{"compound": "rhombohedral NbBSe", "space_group": "R-3m", "system": "two-dimensional crystal, N = 2 layers", "method": "r2SCAN+D3(BJ)", "cleavage energy [J/m^2]": 0.48}
{"compound": "monoclinic SnGeSe4", "space_group": "C2/c", "system": "two-dimensional crystal, 1L", "method": "r2SCAN+D3(BJ)", "cleavage energy [J/m^2]": 0.32}
{"compound": "rhombohedral Zr2TaSe6", "space_group": "R-3", "system": "two-dimensional crystal, N = 2 layers", "method": "rVV10", "cleavage energy [J/m^2]": 0.45}
{"compound": "In2PbF4", "space_group": "I4/mmm", "system": "sheet, 1 layer", "method": "vdW-DF3-opt1", "cleavage energy [J/m^2]": 0.42}
{"compound": "trigonal TaNbAgS4", "space_group": "P3m1", "system": "two-dimensional crystal, N = 2 layers", "method": "r2SCAN+D3(BJ)", "cleavage energy [J/m^2]": 0.50}
{"compound": "triclinic AgP2F12", "space_group": "P-1", "system": "two-dimensional crystal, 1L", "method": "r2SCAN+D3(BJ)", "cleavage energy [J/m^2]": 0.18}
{"compound": "monoclinic Hf3TiSe8", "space_group": "P2/m", "system": "two-dimensional crystal, 1L", "method": "HSE06+D3", "cleavage energy [J/m^2]": 0.25}
{"compound": "monoclinic Sb3Se4", "space_group": "C2/m", "system": "two-dimensional crystal, N = 2 layers", "method": "BEEF-vdW", "cleavage energy [J/m^2]": 0.19}